First-principles data

| Crystal | Space group | Functional | Remark | Result |
|---|---|---|---|---|
| Li4MnVAs3O12 | P1 | r2SCAN | another spin order may be lower | net moment per formula unit 7.00 μB |
| CuMn6(P3O10)(P2O7)2 | P2_1/m | r2SCANh | - | magnetic moment 0.00 μB/formula unit |
| CaIn2Se2 | R-3m | r2SCAN+rVV10 | - | magnetic moment 0.00 μB/formula unit |
| FePS3 | C2/m | LDA | other calculations of this phase find no net moment | net moment per formula unit 3.56 μB |
| Cs2LiMnH6 | P-3m1 | r2SCAN+rVV10 | other calculations of this phase find no net moment | magnetic moment 2.0 μB per formula unit |
| Li2MoO4 | P21/c | PBEsol | - | magnetic moment 0.00 μB per formula unit |
| PtMn | P4/mmm | r2SCAN+rVV10 | not the ground state | total spin moment 4.56 μB per formula unit |
| Sr2PdO3 | C2/c | HSE06 | - | magnetic moment per formula unit 0.00 μB |
| InAlO3 | C2/m | r2SCAN | - | total spin moment per formula unit 0.00 μB |
| Ca3Mn2(CN2)5 | C2/m | r2SCAN+rVV10 | - | total magnetic moment 0.00 μB per formula unit |
| In3GaO6 | Ia-3 | HSE06 | - | net moment 0.00 μB/formula unit |
| NiCu | P4/nmm | r2SCAN | - | total magnetic moment 0.6 μB per formula unit |
| C15 ZrFe2 | Fd-3m | r2SCAN+SOC | - | total spin moment per formula unit 3.58 μB |
| rhombohedral CrCl3 | - | optB88-vdW | - | total magnetic moment 3.0 μB per formula unit |
| RbTaN2 | I-42d | r2SCAN | - | total magnetic moment 0.00 μB per formula unit |
| Cu3Ga3SiSe8 | P-4 | r2SCAN | - | magnetic moment 0.00 μB/formula unit |